{"compound": "AgInTe2", "space_group": "I-42d", "system": "temperature: 300, grain: 20, mass of: Ag, mass: 197.0", "method": "Boltzmann equation in r2SCAN, with Ag's mass set to 197", "share of the lattice thermal conductivity that is tunnelling between modes at 300 K by the Boltzmann equation in r2SCAN, with one element's mass changed [%]": 4.88, "share of the heat-carrying phonons' scattering that is by four-phonon collisions at 300 K by the Boltzmann equation in r2SCAN, with one element's mass changed [%]": 33.3, "free path beyond which half of the heat is carried at 300 K by the Boltzmann equation in r2SCAN, with one element's mass changed [nm]": 111.3, "lattice thermal conductivity along a at 300 K by the Boltzmann equation in r2SCAN, with one element's mass changed [W/(m K)]": 1.24, "lattice thermal conductivity along b at 300 K by the Boltzmann equation in r2SCAN, with one element's mass changed [W/(m K)]": 1.24, "lattice thermal conductivity along c at 300 K by the Boltzmann equation in r2SCAN, with one element's mass changed [W/(m K)]": 1.36}
{"compound": "Al4CO4", "space_group": "Cmc21", "system": "temperature: 300, mass of: Al, mass: 119.0", "method": "Boltzmann equation in r2SCAN, with Al's mass set to 119", "share of the lattice thermal conductivity that is tunnelling between modes at 300 K by the Boltzmann equation in r2SCAN, with one element's mass changed [%]": 0.39, "share of the heat-carrying phonons' scattering that is by four-phonon collisions at 300 K by the Boltzmann equation in r2SCAN, with one element's mass changed [%]": 2.5, "free path beyond which half of the heat is carried at 300 K by the Boltzmann equation in r2SCAN, with one element's mass changed [nm]": 225.9, "lattice thermal conductivity along a at 300 K by the Boltzmann equation in r2SCAN, with one element's mass changed [W/(m K)]": 41.43, "lattice thermal conductivity along b at 300 K by the Boltzmann equation in r2SCAN, with one element's mass changed [W/(m K)]": 25.64, "lattice thermal conductivity along c at 300 K by the Boltzmann equation in r2SCAN, with one element's mass changed [W/(m K)]": 31.77}